Calculated properties

monoclinic Mn3CrAl4B4 (manganese chromium aluminum boride) (Cm, #8) by TM (remark: doubtful: it includes the strain energy of another functional's geometry) -> mixing energy relative to MnAlB and CrAlB in the Cmmm structure 1.773 meV/atom